formula; symmetry; method; result
luzonite-type AlGa3As4; -; PET-OMAD-S (machine-learned potential); "volume of the unit cell 182.3 Å³; number of atoms in the cell 8"
cubic TiTaMoCo intermetallic; F-43m, no. 216; DFT (PBEsol); "conventional cell volume 231.8 Å³; number of formula units Z 4"
rhombohedral LiCd intermetallic; R-3m, no. 166; MACE-MPA-0 (machine-learned potential); volume of the conventional unit cell (hexagonal axes, Z = 3) 118.2 Å³
γ-molybdenum monocarbide; -; DFT (r2SCAN); "unit cell volume (Z = 1) 20.68 Å³; volume per atom 10.34 Å³"
BaAgAuSiSe4; C2; DFT (r2SCAN); "unit cell volume 435.2 Å³; number of atoms in the cell 16"
rhombohedral La2Ir3Ga intermetallic; R-3m, no. 166; DFT (r2SCAN); "volume of the conventional unit cell (hexagonal axes) 344.7 Å³; number of atoms in the cell 18"
PbSrZr2O6; P4/mmm; DFT (PBE); unit cell volume (Z = 1) 145.9 Å³
monoclinic Dy15H4O15F11; Cm, no. 8; DFT (r2SCAN); "cell volume (90 atoms) 1163 Å³; volume per atom 12.92 Å³"
monoclinic HfTeS4; C2/m, no. 12; r²SCAN+rVV10; volume of the unit cell (Z = 2) 283.7 Å³
hexagonal ScCu3 intermetallic; P6_3/mmc, no. 194; r²SCAN+rVV10; "cell volume V (Z = 2) 111.9 Å³; volume per atom 13.98 Å³"
antifluorite disodium selenide; Fm-3m, no. 225; PBE+D3; "unit cell volume (Z = 4) 305.9 Å³; volume per atom 25.49 Å³"
trigonal HfZrCN; P3m1, no. 156; DFT (PBE); "cell volume V 49.62 Å³; number of atoms in the cell 4"
orthorhombic Na4Al3Si3O12(NO3); Ccc2, no. 37; DFT (r2SCAN); cell volume V (104 atoms) 1431 Å³
monoclinic Ru2GeSi; P2_1, no. 4; DFT (PBE); "unit cell volume 111.7 Å³; number of atoms in the cell 8; volume per atom 13.97 Å³"
rhombohedral vanadium chromium germanide (V3Cr3Ge2); R3m, no. 160; DFT (r2SCAN); unit cell volume (hexagonal axes, 24 atoms) 321.8 Å³
tetragonal HfTiZnIn intermetallic; P4mm, no. 99; MS-B86bl; unit cell volume (4 atoms) 73.28 Å³